Calculated properties

Sr2OsO5 [Pnma] by HSE06 → computed VBM–CBM gap 1.16 eV